Simulation summary

Within DFT-r2SCAN, YCuOS (P4/nmm, no. 129) is found to have an electron Frohlich coupling of 1.24, an electron polaron binding of 51 meV, an electron polaron mass of 0.47 m_e, a hole Frohlich coupling of 2.31, a hole polaron binding of 97 meV and a hole polaron mass of 1.9 m_e.

Hg$_{3}$S$_{2}$F$_{2}$ (I2$_{1}$3, no. 199) was studied in DFT-r2SCAN, where its electron Frohlich coupling equals 2.15, its electron polaron binding equals 50 meV, its electron polaron mass equals 0.52 m_e and its mean longitudinal polar phonon equals 23 meV.

Within DFT-r2SCAN, KPrO$_{2}$ (R$\bar{3}$m, no. 166) is found to have an electron Frohlich coupling of 2.89, an electron polaron binding of 176 meV, an electron polaron mass of 1.3 m_e and a mean longitudinal polar phonon of 58 meV.

CuAl$_{3}$P$_{2}$Se$_{2}$ (P$\bar{4}$m2, no. 115) was studied in DFT-r2SCAN, where its electron Frohlich coupling equals 0.386, its electron polaron binding equals 19 meV, its hole Frohlich coupling equals 0.566, its hole polaron binding equals 28 meV and its mean longitudinal polar phonon equals 50 meV.